Computed values

* Ir₃Y₂Zn in R-3m, rhombohedral, neutral O interstitial, 24-atom cell, from the pure elements: MACE-MPA-0 (machine-learned potential) formation enthalpy -1.64 eV
* MnPd₂Zn in I4/mmm, tetragonal: DFT (r2SCAN) atomic volume 14.3 Å³ per atom
* BaO₁₀Sc₂Si₃ in P2₁/m, monoclinic, substitutional La impurity at the Ba site: r2SCAN with HSE06 band edges unpaired electron count at charge +1 0.00, unpaired electron count at charge 0 1, unpaired electron count at charge -1 2
* Cr₂O₄Si in Fddd, orthorhombic: Boltzmann equation in r2SCAN+U wave-like tunneling fraction of the lattice thermal conductivity at 300 K from the Boltzmann transport equation with r2SCAN+U 3.44 %, average frequency-normalised phonon broadening at 300 K at the r2SCAN+U level 1.4 %